DFT results

Crystal; Space group; Functional; Modulus of the vanadium nuclear quadrupole coupling e²Qq/h [MHz]; Highest nuclear quadrupole resonance frequency of vanadium [MHz]
VCr2I6; #12; r2SCAN+U+rVV10; 3.33; 0.713